Calculated properties

MgPbAt4 (C2/m) was studied in r²SCAN+rVV10 shifted to the HSE06 gap, where its long-wavelength refractive index equals 2.51, its clamped-ion dielectric permittivity ε(∞) equals 6.30, its optical constant n at 589 nm equals 2.75, its zero-frequency electronic birefringence Δn(0) equals 0.126, its 589 nm birefringence equals 0.183 and its Abbe number V<sub>d</sub> equals 7.7.
Within r²SCAN+U shifted to the HSE06 gap, YTi(PO4)2 (C2) is found to have a long-wavelength refractive index of 1.75, a clamped-ion dielectric permittivity ε(∞) of 3.06, an optical constant n at 589 nm of 1.77, a zero-frequency electronic birefringence Δn(0) of 0.078, a 589 nm birefringence of 0.085 and an Abbe number V<sub>d</sub> of 49.
KNaCuP2O7 (P21/c) was studied in r²SCAN shifted to the HSE06 gap, where its long-wavelength refractive index equals 1.56, its clamped-ion dielectric permittivity ε(∞) equals 2.45, its optical constant n at 589 nm equals 1.58, its zero-frequency electronic birefringence Δn(0) equals 0.066, its 589 nm birefringence equals 0.079 and its Abbe number V<sub>d</sub> equals 47.
PbPtO2 (Imma) was studied in r²SCAN shifted to the HSE06 gap, where its long-wavelength refractive index equals 2.97, its clamped-ion dielectric permittivity ε(∞) equals 8.85, its optical constant n at 589 nm equals 3.26, its zero-frequency electronic birefringence Δn(0) equals 0.132, its 589 nm birefringence equals 0.525 and its photon energy hν at the 1 per micron onset of direct absorption equals 0.93 eV.
KAs<sub>4</sub>O<sub>6</sub>(N<sub>3</sub>) (P6/mmm, No. 191) was studied in r²SCAN shifted to the HSE06 gap, where its long-wavelength refractive index equals 1.88, its clamped-ion dielectric permittivity ε(∞) equals 3.52, its optical constant n at 589 nm equals 1.92, its zero-frequency electronic birefringence Δn(0) equals 0.123, its 589 nm birefringence equals 0.146 and its Abbe number V<sub>d</sub> equals 25.
Ca<sub>2</sub>LaVN<sub>4</sub> (Pmn2<sub>1</sub>, No. 31) was studied in r²SCAN shifted to the HSE06 gap, where its long-wavelength refractive index equals 2.43, its clamped-ion dielectric permittivity ε(∞) equals 5.90, its optical constant n at 589 nm equals 2.59, its zero-frequency electronic birefringence Δn(0) equals 0.093, its 589 nm birefringence equals 0.130 and its Abbe number V<sub>d</sub> equals 11.
Within r²SCAN+rVV10 shifted to the HSE06 gap, C<sub>4</sub>H<sub>14</sub>O<sub>8</sub>P<sub>2</sub>Zn (C2/c, No. 15) is found to have a long-wavelength refractive index of 1.55, a clamped-ion dielectric permittivity ε(∞) of 2.39, an optical constant n at 589 nm of 1.56, a zero-frequency electronic birefringence Δn(0) of 0.026, a 589 nm birefringence of 0.027 and an Abbe number V<sub>d</sub> of 73.
Within r²SCAN+U shifted to the HSE06 gap, TlFeAlF<sub>6</sub> (C2, No. 5) is found to have a long-wavelength refractive index of 1.53, a clamped-ion dielectric permittivity ε(∞) of 2.33, an optical constant n at 589 nm of 1.54, a zero-frequency electronic birefringence Δn(0) of 0.004, a 589 nm birefringence of 0.003 and an Abbe number V<sub>d</sub> of 45.
C<sub>10</sub>H<sub>9</sub>BrO<sub>3</sub> (P2<sub>1</sub>, No. 4) was studied in r²SCAN+rVV10 shifted to the HSE06 gap, where its long-wavelength refractive index equals 1.72, its clamped-ion dielectric permittivity ε(∞) equals 2.97, its optical constant n at 589 nm equals 1.76, its zero-frequency electronic birefringence Δn(0) equals 0.066, its 589 nm birefringence equals 0.074 and its Abbe number V<sub>d</sub> equals 27.
Within r²SCAN+U shifted to the HSE06 gap, Li<sub>5</sub>Fe<sub>3</sub>O<sub>2</sub>F<sub>10</sub> (P1, No. 1) is found to have a long-wavelength refractive index of 1.62, a clamped-ion dielectric permittivity ε(∞) of 2.64, an optical constant n at 589 nm of 1.66, a zero-frequency electronic birefringence Δn(0) of 0.117, a 589 nm birefringence of 0.147 and an Abbe number V<sub>d</sub> of 20.
C<sub>5</sub>H<sub>4</sub>O<sub>4</sub>N<sub>2</sub> (P2<sub>1</sub>, No. 4) was studied in r²SCAN+rVV10 shifted to the HSE06 gap, where its long-wavelength refractive index equals 1.97, its clamped-ion dielectric permittivity ε(∞) equals 3.89, its optical constant n at 589 nm equals 2.20, its zero-frequency electronic birefringence Δn(0) equals 0.196, its 589 nm birefringence equals 0.350 and its Abbe number V<sub>d</sub> equals 3.6.
Li3CuSe2 (Ibam) was studied in r²SCAN shifted to the HSE06 gap, where its long-wavelength refractive index equals 2.17, its clamped-ion dielectric permittivity ε(∞) equals 4.70, its optical constant n at 589 nm equals 2.27, its zero-frequency electronic birefringence Δn(0) equals 0.014, its 589 nm birefringence equals 0.008 and its Abbe number V<sub>d</sub> equals 16.
YP<sub>3</sub>O<sub>9</sub> (Cc, No. 9) was studied in r²SCAN shifted to the HSE06 gap, where its long-wavelength refractive index equals 1.55, its clamped-ion dielectric permittivity ε(∞) equals 2.40, its optical constant n at 589 nm equals 1.56, its zero-frequency electronic birefringence Δn(0) equals 0.014, its 589 nm birefringence equals 0.015 and its Abbe number V<sub>d</sub> equals 76.
RbAuPo2 (P4/mbm) was studied in r²SCAN+rVV10 shifted to the HSE06 gap, where its long-wavelength refractive index equals 3.44, its clamped-ion dielectric permittivity ε(∞) equals 11.9, its optical constant n at 589 nm equals 3.36, its zero-frequency electronic birefringence Δn(0) equals 1.248, its 589 nm birefringence equals 2.028 and its photon energy hν at the 1 per micron onset of direct absorption equals 1.45 eV.
Within r²SCAN shifted to the HSE06 gap, Cs<sub>4</sub>UO<sub>5</sub> (I4/m, No. 87) is found to have a long-wavelength refractive index of 1.84, a clamped-ion dielectric permittivity ε(∞) of 3.39, an optical constant n at 589 nm of 1.88, a zero-frequency electronic birefringence Δn(0) of 0.029, a 589 nm birefringence of 0.018 and an Abbe number V<sub>d</sub> of 30.
K2CaI2Cl2 (I4/mmm) was studied in r²SCAN shifted to the HSE06 gap + SOC, where its long-wavelength refractive index equals 1.74, its clamped-ion dielectric permittivity ε(∞) equals 3.02, its optical constant n at 589 nm equals 1.78, its zero-frequency electronic birefringence Δn(0) equals 0.037, its 589 nm birefringence equals 0.043 and its Abbe number V<sub>d</sub> equals 28.